DFT results

orthorhombic AlOBr in Pmmn, no. 59
functional: r2SCAN+rVV10
volume of the unit cell (6 atoms): 98.16 Å³

monoclinic BiSb$_{3}$Se$_{6}$ in Pm, no. 6
functional: SCAN+rVV10
volume of the unit cell: 276.8 Å³
number of formula units Z: 1

monoclinic NbYSe$_{4}$ in C2/c, no. 15
functional: PET-MAD-S 1.6 (machine-learned potential)
volume of the unit cell: 598.3 Å³
number of formula units Z: 4
volume per atom: 24.93 Å³

hexagonal Zr$_{4}$GeC$_{2}$S in P$\bar{6}$m2, no. 187
functional: r2SCAN
volume of the unit cell (Z = 1): 128.4 Å³

tetragonal Cu$_{3}$KO$_{4}$ in P4/mmm, no. 123
functional: r2SCAN
volume of the unit cell (Z = 1): 115.3 Å³

tetragonal Ni$_{2}$YP$_{2}$ in I4/mmm, no. 139
functional: r2SCAN
volume of the unit cell (Z = 2): 139.2 Å³
volume per atom: 13.92 Å³

rhombohedral MgRb$_{4}$Cl$_{6}$ in R$\bar{3}$c, no. 167
functional: r2SCAN+rVV10
volume of the unit cell (hexagonal axes): 1993 Å³
number of formula units Z: 6

Na3Fe3TiO8 in P2/m
functional: PBE+U
volume of the unit cell (15 atoms): 174.9 Å³
volume per atom: 11.66 Å³

cubic In$_{5}$AgS$_{8}$ in F$\bar{4}$3m, no. 216
functional: PW91
volume of the unit cell: 1351 Å³
number of atoms in the cell: 56

trigonal ReMoAlO$_{8}$ in P3m1, no. 156
functional: r2SCAN
volume of the unit cell (11 atoms): 162.4 Å³

orthorhombic AlNi$_{2}$ in Pnma, no. 62
functional: PET-OMat-S (machine-learned potential)
volume of the unit cell (Z = 4): 138.0 Å³

orthorhombic GaCoF$_{5}$ in Cmcm, no. 63
functional: PBE+U
volume of the unit cell (Z = 4): 362.9 Å³

orthorhombic CdSrS$_{2}$O$_{8}$ in Amm2, no. 38
functional: PBEsol
volume of the unit cell (24 atoms): 318.9 Å³

triclinic Ni$_{4}$Cr$_{2}$Na$_{5}$O$_{12}$ in P$\bar{1}$, no. 2
functional: PBE+U
volume of the unit cell (23 atoms): 249.5 Å³

Rb2Ni2V4O13 in C2/m
functional: PBE+U
volume of the unit cell (42 atoms): 543.5 Å³

monoclinic Al$_{3}$Ir$_{2}$La$_{2}$ in C2/m, no. 12
functional: HISS+SOC
volume of the unit cell: 290.6 Å³
number of formula units Z: 2

orthorhombic CoFe$_{2}$Nb$_{2}$Si in Cmcm, no. 63
functional: r2SCAN
volume of the unit cell (Z = 4): 321.1 Å³
volume per atom: 13.38 Å³

monoclinic Rh$_{2}$Ca$_{2}$Sb in C2/c, no. 15
functional: r2SCAN
volume of the unit cell: 438.2 Å³
number of atoms in the cell: 20

Ti2CrPtN in P4/mmm
functional: r2SCAN
volume of the unit cell: 65.45 Å³
number of formula units Z: 1

hexagonal Nb$_{2}$Mg$_{4}$O$_{9}$ in P6$_{3}$/m, no. 176
functional: SevenNet-l3i5 (machine-learned potential)
volume of the unit cell (30 atoms): 344.7 Å³

rutile GeO$_{2}$ in P4$_{2}$/mnm, no. 136
functional: PET-OMat-S (machine-learned potential)
volume of the unit cell (Z = 2): 58.56 Å³

CsCl in P63/mmc
functional: PBEsol
volume of the unit cell: 162.8 Å³
number of atoms in the cell: 4

orthorhombic Ni$_{2}$CoVSi$_{5}$ in Imm2, no. 44
functional: PBEsol
volume of the unit cell (18 atoms): 232.2 Å³
volume per atom: 12.90 Å³

orthorhombic Cu$_{3}$Pt in Pmmm, no. 47
functional: SevenNet-l3i5 (machine-learned potential)
volume of the unit cell: 51.40 Å³
number of atoms in the cell: 4
volume per atom: 12.85 Å³

tetragonal InAgAuPd in I$\bar{4}$m2, no. 119
functional: r2SCAN
volume of the unit cell: 139.1 Å³
number of atoms in the cell: 8

HfMnSi2 in Pbam
functional: r2SCAN
volume of the unit cell: 689.8 Å³
number of formula units Z: 12

Ba2P in Fm-3m
functional: r2SCAN+D3(BJ)
volume of the unit cell: 445.1 Å³
number of atoms in the cell: 12

rhombohedral Cu$_{6}$Pd$_{12}$Se in R$\bar{3}$, no. 148
functional: r2SCAN
volume of the unit cell (hexagonal axes): 802.0 Å³
number of atoms in the cell: 57

orthorhombic Ni$_{3}$Ti in Pmmn, no. 59
functional: MS-PBEl
volume of the unit cell: 91.83 Å³
number of atoms in the cell: 8
volume per atom: 11.48 Å³

tetragonal GaPtRhHf in I$\bar{4}$m2, no. 119
functional: HSE06
volume of the unit cell (8 atoms): 125.4 Å³
volume per atom: 15.67 Å³

tetragonal MoLaNAs in P4/nmm, no. 129
functional: HSE06
volume of the unit cell (Z = 2): 141.1 Å³

cubic BiPb$_{3}$ScTh$_{3}$ in Pm$\bar{3}$m, no. 221
functional: r2SCAN
volume of the unit cell (8 atoms): 262.8 Å³